Calculated properties

Q: What does r2SCAN + spin-orbit coupling give for Nb6MnGa2 (P-62m)?
A: The MCA constant is -0.11 MJ/m³ and the magnetic anisotropy energy (MAE) is -0.11 meV per magnetic atom.

Q: What does DFT-r2SCAN give for Sc3PtSi3 (C2/m)?
A: The worst-axis resistivity scaling figure of merit ρ_0 × λ is 31.4 ×10⁻¹⁶ Ω m².

Task: estimate the a learned potential, harmonic, on a structure that the potential relaxed and DFT didn't result for aluminum titanate (Al2TiO5) (C2/c).
Answer: lowest Γ-point optical phonon frequency from a machine-learned potential (negative if imaginary) 111 cm⁻¹, highest Γ-point phonon frequency without LO-TO splitting (machine-learning potential) 845 cm⁻¹, MLIP-predicted frequency of the softest cell-doubling mode (negative for an unstable mode) 82 cm⁻¹, imaginary soft-mode frequency from an ML potential (most negative value, 0 if none) 0 cm⁻¹, MLIP maximum phonon frequency 972 cm⁻¹ and mean phonon frequency ⟨ω⟩ (MLIP) 460 cm⁻¹

Q: What does DFT-r2SCAN give for AgOsF6 (R-3)?
A: The nearest-neighbour bond length d(Os–F) is 1.89 Å and the nearest-neighbour bond length d(Ag–F) is 2.42 Å.